Ca2LaYTe4 (space group P2/m) was studied in r²SCAN+rVV10, where its calculated band gap equals 0.00 eV.

AgMgInTe3 (space group Cm) was studied in r²SCAN+rVV10, where its hole mass in the heaviest direction equals 33.66 mₑ, its holes' distance to the next band at their edge equals 1.13 eV, its holes' least distance to the next band, among the states near their edge equals 0.27 eV and its distance from the holes' edge to the other spin's equals 0.00 eV.

Ba3GeS5 (space group Pnma) was studied in PBE0, where its energy of formation equals -1.80 eV/atom.

Within HSE06 hybrid DFT, TiMnF6 (space group Fm-3m) (+1% uniaxial strain parallel to [111]) is found to have a volume of 15.8 Å³/atom.

HfSc (space group P-6m2) was studied in r2SCAN meta-GGA, where its unscreened plasma energy of free electrons equals 3.52 eV, its lowest plasmon equals 8.27 eV, its sunlight absorbed by an opaque piece equals 45 %, its daylight through a 10 nm film equals 21 %, its width of hyperbolic range equals 0.00 eV and its mean interband ε2 from 800 to 2500 nm equals 27.

Within r²SCAN+rVV10, C5H6N10O (space group P-1) is found to have an electrons per atom (filled shells, N 2p) of 3.5 and a band centre from the valence band top (filled shells, N 2p) of -5.15 eV.

TiIrBi (space group F-43m) was studied in r²SCAN with the gap of HSE06, with independent particles, where its film's extinction coefficient k at 365 nm equals 2.44 and its film's refractive index n at 365 nm equals 2.96.

Within r²SCAN+rVV10 with HSE06 band edges, a H interstitial defect in 2H-WSe2 is found to have a zero phonon line (hole capture at charge 0) of 1.16 eV, a relaxation energy (hole capture at charge 0) of 0.19 eV, a mean phonon energy (hole capture at charge 0) of 27 meV, a lower bound on the Huang Rhys factor (hole capture at charge 0) of 6.9, a classical barrier to nonradiative capture (hole capture at charge 0) of 1.28 eV and an emission peak if radiative (hole capture at charge 0) of 0.98 eV.

Within r²SCAN+rVV10, glassy Al27.6Hf4.6Zr3.5Y2.7O61.6 (remark: a learned potential made the glass) is found to have a density of 4.56 g/cm³.

AlRh5Sc2B2 (space group P4/mbm) was studied in HSE06 + spin-orbit coupling, where its undoped carriers of each sign (300 K) equals 9.6e+20 per cm³, its undoped carriers of each sign (600 K) equals 1e+21 per cm³ and its undoped carriers of each sign (900 K) equals 1.1e+21 per cm³.

Within r2SCAN meta-GGA, Yb5Fe4Al17Si6 (space group P4/mmm) is found to have an elastic constant (C11) of 176 GPa, an elastic constant (C12) of 36.0 GPa, an elastic constant (C13) of 56.8 GPa, an elastic constant (C33) of 171 GPa, an elastic constant (C44) of 85.1 GPa and an elastic constant (C66) of 57.7 GPa.

Within HSE06 hybrid DFT, Li at the Mg position in Cd7MgTe8 (space group F-43m) is found to have a transition level above valence band (0/-1) of 0.09 eV and a transition level below conduction band (0/-1) of 1.67 eV.

Within r²SCAN+rVV10, Ca4SmO10B3 (space group Cm) is found to have a density of 3.73 g/cm³ and an energy above competing phases of 3 meV/atom.

Na2Re3S6 (space group C2/c) was studied in r2SCAN meta-GGA, where its electron density of states mass equals 2.5 m_e, its effective density of conduction states at 300 K equals 1e+20 per cm³, its distance to the next conduction band equals 0.03 eV, its hole mass equals 2.4 m_e, its hole density of states mass equals 2.2 m_e and its effective density of valence states at 300 K equals 8.1e+19 per cm³.

Ta2AgZn (space group Cmm2) was studied in r2SCAN meta-GGA, where its energy of formation equals 0.05 eV/atom.

NaPd3Ge2 (space group Imma) was studied in r2SCAN meta-GGA, where its states at the Fermi level equals 0.20 per eV per atom.